{"compound": "Cr4CH2", "space_group": "Pbam, no. 55", "method": "DFT (r2SCAN)", "magnetic moment [μB/formula unit]": 0.00}
{"compound": "FeLuB2", "space_group": "Pnma, no. 62", "method": "DFT (r2SCAN)", "magnetic moment [μB/formula unit]": 0.00}
{"compound": "RbCaCrCl6", "space_group": "P-31c", "method": "r2SCAN+U+rVV10", "net magnetic moment [μB per formula unit]": 3.00}
{"compound": "OsAcN2", "space_group": "P4/mmm, no. 123", "method": "DFT (r2SCAN)", "net magnetic moment [μB per formula unit]": 0.00}